DFT results

Calculations on SrFe2Si2 (Fddd, no. 70) with r2SCAN yield a ΔEf of -0.21 eV atom⁻¹. With HSE06, we obtain for Cs4PbNp3O12 (Im-3m, no. 229) a calculated Eg^dir of 3.38 eV. Calculations on Ca2Zr2N5 (P4/mmm, no. 123) with PBEsol yield a bulk modulus of 121 GPa. With r2SCAN, we obtain for filled skutterudite YOs4P12 an absorptive part of the interband relative permittivity at 0.5 eV of 19, an absorptive part of the interband relative permittivity at 0.75 eV of 9.7, an absorptive part of the interband relative permittivity at 1 eV of 4.8, an absorptive part of the interband relative permittivity at 1.25 eV of 4.5, an absorptive part of the interband relative permittivity at 1.5 eV of 4.9 and an absorptive part of the interband relative permittivity at 2 eV of 14. With r2SCAN, we obtain for Ti2TaSb (Ama2) a Ti–Ta nearest-neighbor distance of 2.60 Å, a closest Ti–Ti contact distance of 2.61 Å and a Ti–Sb nearest-neighbor distance of 2.90 Å. Calculations on N_{O} in tetragonal scheelite BiVO4 (I41/a, no. 88) with HSE06 yield an E(+3/+2) - E_VBM of 1.18 eV and an E_CBM - E(+3/+2) of 2.11 eV. Calculations on a (0001)-oriented surface of In8GaSn6 (R-3, no. 148) (thickness t = 12.7 Å) with HISS yield a density of states N(E) averaged over approximately EF ± 0.2 eV of 0.402 states/eV per atom. With r2SCAN, we obtain for Ca2YAgS4 (P2/m) a ΔEf of -1.97 eV atom⁻¹. With r²SCAN with spin–orbit coupling, we obtain for holes in Zn4(P2S6)3 (C2/m) a (S²σ/τ)_max at T = 300 K of 8.1 ×10¹⁰ W/(m K² s), a (S²σ/τ)_max at T = 600 K of 12 ×10¹⁰ W/(m K² s) and a (S²σ/τ)_max at T = 900 K of 13 ×10¹⁰ W/(m K² s). Calculations on Sr2Pd3GaGe4 (P-4m2, no. 115) with r2SCAN yield an unscreened plasma energy of the conduction electrons of 4.82 eV, a minimum Drude plasma frequency over polarization directions of 3.16 eV, a lowest plasmon energy of 13.18 eV, a −ε1/ε2 at 633 nm of 0.52, a solar absorptance of an opaque sample of 37 % and a luminous transmittance T_lum for a 10 nm thin film of 35 %. With r²SCAN+rVV10, we obtain for a (-112)-oriented surface of Ge4SeS3 (P-1, no. 2) (outermost layer 2 S, subsurface Se) an outward relaxation of surface S atoms relative to the slab center of -0.07 Å. Calculations on holes in Ba(ClO4)2 (Fddd, no. 70) with r²SCAN with spin–orbit coupling (remark: The holes are so heavy that they may hop rather than move in bands, which the calculation assumes) yield a Seebeck coefficient (1e+18 cm⁻³ doping, 900 K) of 871 uV/K, a Seebeck coefficient (1e+19 cm⁻³ doping, 900 K) of 672 uV/K, a Seebeck coefficient (1e+20 cm⁻³ doping, 900 K) of 474 uV/K and a Seebeck coefficient (1e+21 cm⁻³ doping, 900 K) of 275 uV/K. With r2SCAN, we obtain for Hf3NiAl3Si2 (P-62m) an EFG tensor eigenvalue Vzz for Si of -1.88 ×10²¹ V/m² and a ηQ(Si) of 0.00. With r2SCAN, we obtain for the (001) surface of Magnéli phase V5O9 (P-1) (ending in O over O and 2 V) a WF of 4.74 eV. Calculations on Hf2Cu2Be15 (R-3m, no. 166) with r2SCAN yield a DOS at the Fermi level of 0.21 per eV per atom. Calculations on Ag3SiS4 (I-42m, no. 121) with r2SCAN yield a width of the hyperbolic frequency range of 0.00 eV and an average interband ε₂ between 800 and 2500 nm of 7.0.